DFT results

Calculations on SrLa2SnO6 [R-3] (-4.5% uniaxial strain along [11-20], other dimensions held) with r2SCAN yield an E_strain of 21.53 meV atom⁻¹ and a tension-positive uniaxial stress of -10.02 GPa.

Calculations on Cu2ZnSiSe2Te2 [Fmm2] (+2% uniaxial strain along [001]) with PBEsol yield an E_strain of 1.390 meV atom⁻¹ and a tension-positive uniaxial stress of 0.977 GPa.

Calculations on Ga2Hf3 [P4/mbm] (biaxially strained by +1% in the (001) plane) with PET-OMAD-S (machine-learned potential) yield an E_strain of 1.987 meV atom⁻¹ and a half-trace of the in-plane stress tensor (compression negative) of 1.743 GPa.

Calculations on ZnBeGe2As4 [I-4] (+1% strain along [110], no Poisson relaxation) with r2SCAN yield an E_strain of 0.959 meV atom⁻¹ and a tension-positive uniaxial stress of 1.437 GPa.

Calculations on NiPtSr2O6 [R-3] (biaxially strained by -0.5% in the (11-20) plane) with SevenNet-l3i5 (machine-learned potential) yield an E_strain of 0.282 meV atom⁻¹ and a half-trace of the in-plane stress tensor (compression negative) of -0.699 GPa.

With rVV10, we obtain for α-MgCl2 [R-3m] (+5.4% shear strain between [1-100] and [11-20]) an E_strain of 5.358 meV atom⁻¹ and a σ_shear of 1.423 GPa.

Calculations on Cs4FrHBr4 [I4/m] (+1.5% uniaxial strain parallel to [100]) with r2SCAN yield an E_strain of 0.506 meV atom⁻¹ and a tension-positive uniaxial stress of 0.234 GPa.

With PBEsol, we obtain for RhLiNa2H6 [P-3m1] (biaxially strained by +1.6% in the (0001) plane) an E_strain of 1.000 meV atom⁻¹ and a half-trace of the in-plane stress tensor (compression negative) of 0.905 GPa.

Calculations on CaAg2Si2 [I4/mmm] (+2.4% biaxial strain in the (100) plane, other dimensions held) with SevenNet-0 (machine-learned potential) yield an E_strain of 11.13 meV atom⁻¹ and a half-trace of the in-plane stress tensor (compression negative) of 3.560 GPa.

Calculations on chi-Co3W (under biaxial strain of -3% in the (0001) plane, other dimensions fixed) with HSE06 (remark: doubtful) yield an E_strain of 48.95 meV atom⁻¹ and a half-trace of the in-plane stress tensor (compression negative) of -24.56 GPa.

Calculations on GaS [R-3m] (-1.5% uniaxial strain along [0001], other dimensions held) with r2SCAN+D3(BJ) yield an E_strain of 1.005 meV atom⁻¹ and a tension-positive uniaxial stress of -0.740 GPa.

With EAM (force field), we obtain for FeNi5 [P4/mmm] (+3% biaxial strain in the (001) plane) an E_strain of 10.74 meV atom⁻¹ and a half-trace of the in-plane stress tensor (compression negative) of 4.784 GPa.

Calculations on AlB2N3 [I-4m2] (under biaxial strain of +1% in the (001) plane, other dimensions fixed) with PET-OMat-S (machine-learned potential) yield an E_strain of 3.115 meV atom⁻¹ and a half-trace of the in-plane stress tensor (compression negative) of 6.626 GPa.

With LDA, we obtain for YN [P6_3/mmc] (strained +1.5% in shear between [1-100] and [11-20]) an E_strain of 0.209 meV atom⁻¹ and a σ_shear of 0.270 GPa.

With WC, we obtain for orthorhombic perovskite NbKO3 (biaxially strained by -2.4% in the (001) plane) an E_strain of 17.14 meV atom⁻¹ and a half-trace of the in-plane stress tensor (compression negative) of -8.930 GPa.

Calculations on GaNi2Cu2Zr [Imm2] (biaxially strained by +0.5% in the (001) plane) with PET-OMat-S (machine-learned potential) yield an E_strain of 0.378 meV atom⁻¹ and a half-trace of the in-plane stress tensor (compression negative) of 0.857 GPa.

Calculations on Sn2Si2CGe3 [Cmm2] (strained +4.5% in shear between [001] and [010]) with PET-OMAD-S (machine-learned potential) yield an E_strain of 6.006 meV atom⁻¹ and a σ_shear of 2.008 GPa.

Calculations on A15 SnNb3 [Pm-3n] (biaxially strained by +2% in the (001) plane) with MACE-MPA-0 (machine-learned potential) yield an E_strain of 11.99 meV atom⁻¹ and a half-trace of the in-plane stress tensor (compression negative) of 5.065 GPa.

With PET-OMat-S+D3(BJ) (machine-learned potential), we obtain for Ga2TeSe [P63mc] (+1.6% biaxial strain in the (0001) plane, other dimensions held) an E_strain of 4.171 meV atom⁻¹ and a half-trace of the in-plane stress tensor (compression negative) of 1.482 GPa.

Calculations on GaInO3 [P6_1] (-3% uniaxial strain parallel to [0001]) with PBEsol yield an E_strain of 3.382 meV atom⁻¹ and a tension-positive uniaxial stress of -2.089 GPa.

Calculations on LiScPtSn [F-43m] (+2% biaxial strain in the (001) plane) with MACE-MPA-0 (machine-learned potential) yield an E_strain of 4.495 meV atom⁻¹ and a half-trace of the in-plane stress tensor (compression negative) of 2.106 GPa.

Calculations on K2TaNbO6 [Imm2] (-1% biaxial strain in the (010) plane) with r2SCAN (remark: doubtful: the cell's symmetry or starting geometry may have kept it from a lower structure) yield an E_strain of 2.883 meV atom⁻¹.

Calculations on KNaNb2O6 [Pm] (-0.75% biaxial strain in the (001) plane) with PBEsol yield an E_strain of 0.948 meV atom⁻¹ and a half-trace of the in-plane stress tensor (compression negative) of -1.683 GPa.

Calculations on HgZn4SSe4 [R3m] (+1% biaxial strain in the (10-10) plane) with MACE-MPA-0 (machine-learned potential) yield an E_strain of 1.443 meV atom⁻¹ and a half-trace of the in-plane stress tensor (compression negative) of 0.945 GPa.